r2SCAN meta-GGA gives orthorhombic LaPtGa in No. 62 a cell volume of 259.1 Å³ and a number of atoms in the cell of 12.
r2SCAN+D4 gives rhombohedral Li2Se2 in No. 166 a unit-cell volume (hexagonal axes, Z = 3) of 273.8 Å³.
DFT-LDA predicts that trigonal Rh3P3I5F in No. 157 has a unit-cell volume (12 atoms) of 279.3 Å³.
DFT (PBEsol) predicts that tetragonal Co2HfV2 in No. 139 has a unit cell volume of 140.8 Å³ and a number of atoms in the cell of 10.
r2SCAN+U predicts that RbCaCeBr6 in P-31c has a cell volume of 730.6 Å³ and a number of atoms in the cell of 18.
r2SCAN+D3(BJ) gives monoclinic C4H6N2Se3 in No. 14 a volume of the conventional unit cell of 1599 Å³ and a number of formula units Z of 8.
DFT-LDA predicts that V in Im-3m has a unit cell volume (2 atoms) of 25.06 Å³ and a volume per atom of 12.53 Å³.
DFT (PBEsol) predicts that tetragonal Si5Ge in No. 119 has a cell volume V of 245.0 Å³, a number of formula units Z of 2 and a volume per atom of 20.42 Å³.
optB88-vdW gives A-type Y2O3 in No. 164 a unit cell volume of 68.06 Å³ and a number of formula units Z of 1.
MACE-MPA-0+D3(BJ) (machine-learned potential) predicts that monoclinic ordered SrHf0.5Zr0.5O3 in No. 12 has a unit cell volume of 278.7 Å³ and a number of atoms in the cell of 20.
PET-OMat-S (machine-learned potential) gives B4P2AsSb in P3m1 a unit-cell volume (Z = 1) of 111.6 Å³.
DFT (PBE) predicts that Pb3GeSn2 in P3m1 has a unit cell volume of 229.2 Å³ and a number of formula units Z of 1.
DFT-LDA gives tetragonal ordered Hf0.5Zr0.5WN in No. 99 a unit cell volume of 77.97 Å³ and a number of atoms in the cell of 6.
r2SCAN meta-GGA gives monoclinic Cs4Pa3Si4O17 in No. 12 a cell volume V of 1016 Å³ and a number of atoms in the cell of 56.
PBE+D3(BJ) predicts that gamma-In2S3 has a cell volume (Z = 1) of 112.4 Å³.
DFT (PBE) predicts that Cd2ZnS2Se in Imm2 has a cell volume of 300.2 Å³ and a number of formula units Z of 2.
HSE06 hybrid DFT gives Rh2PtGa in P4/mmm a unit cell volume of 56.18 Å³, a number of formula units Z of 1 and a volume per atom of 14.04 Å³.
AM05 gives tetragonal Ac2CrAlO6 in No. 123 (remark: not the ground state) a unit cell volume (10 atoms) of 116.6 Å³.
PET-OMAD-S (machine-learned potential) predicts that Nb5Cr in Cmmm has a cell volume (Z = 2) of 198.0 Å³ and a volume per atom of 16.50 Å³.
r2SCAN meta-GGA gives Hg4SSe2Te in P2/m a unit-cell volume (8 atoms) of 193.4 Å³.
HSE06 hybrid DFT predicts that AlInO2 in I4mm has a unit-cell volume of 119.8 Å³, a number of atoms in the cell of 8 and a volume per atom of 14.98 Å³.
r2SCAN meta-GGA gives orthorhombic La2NiCuSi4 in No. 38 a cell volume of 292.9 Å³ and a number of formula units Z of 2.
DFT (PBEsol) predicts that cubic Y2AuCu in No. 225 has a conventional cell volume (16 atoms) of 341.5 Å³.
DFT (PBEsol) gives trigonal BaPtTeSe6 in No. 149 a conventional cell volume of 266.1 Å³, a number of formula units Z of 1 and a volume per atom of 29.57 Å³.
r2SCAN meta-GGA gives orthorhombic CaAgAl in No. 74 a unit cell volume (12 atoms) of 253.7 Å³.
PET-MAD-S 1.6+D3(BJ) (machine-learned potential) gives trigonal HgZnAsI in No. 156 a unit cell volume (4 atoms) of 115.6 Å³.
DFT (PBEsol) gives rhombohedral La2VNiO6 in No. 148 (remark: not the ground state) a volume of the unit cell (hexagonal axes) of 345.5 Å³, a number of atoms in the cell of 30 and a volume per atom of 11.52 Å³.
DFT (PBE) gives trigonal Ti8Al4CN3 in No. 164 a cell volume (Z = 1) of 214.7 Å³.
DFT (PBEsol) predicts that trigonal Fe5Ge in No. 164 has a cell volume V (6 atoms) of 66.72 Å³ and a volume per atom of 11.12 Å³.
TM predicts that SiSn in I213 has a unit-cell volume of 353.7 Å³ and a number of atoms in the cell of 16.
MACE-MPA-0 (machine-learned potential) gives cubic PtIrCu2 in No. 225 a unit-cell volume of 215.0 Å³ and a number of formula units Z of 4.
r2SCAN meta-GGA predicts that elpasolite Cs2NaYCl6 has a volume of the unit cell of 1236 Å³, a number of atoms in the cell of 40 and a volume per atom of 30.90 Å³.